First-principles data

Na3MnPu3S8 in R-3m / DFT (r2SCAN) / E_form -1.7 eV atom⁻¹
Hf2Mn3Al in P63/mmc / DFT (r2SCAN) / E_form -0.3 eV atom⁻¹
MgZn5Te6 in P-31m / WC (remark: doubtful: it includes the strain energy of another functional's geometry) / E_form -0.2 eV atom⁻¹
Ag2HgSiTe2Se2 in C2 / HSEsol / E_form -0.3 eV atom⁻¹
SrMn3P2 in C2/m / DFT (r2SCAN) / E_form -0.7 eV atom⁻¹
RuO2 in P42/mnm / BEEF-vdW / E_form -1.0 eV atom⁻¹; vs expt.: formation enthalpy -72.8 kcal/mol (298 K)
C24H20BNa in I-42m / r²SCAN+rVV10 / E_form 0.0 eV atom⁻¹
SrCrTiO6 in P-1 / DFT (r2SCAN) / E_form -2.7 eV atom⁻¹
Ca2(C2)(CN2) in C2/m / DFT (PBEsol) / E_form -0.5 eV atom⁻¹
Mg2Zn5Ga4 in Immm / DFT (r2SCAN) / E_form 0.0 eV atom⁻¹
Ti2Cr2N3 in I4/mmm / DFT (r2SCAN) / E_form -1.1 eV atom⁻¹
SrW4O12 in Im-3m / r²SCAN+U / E_form -2.4 eV atom⁻¹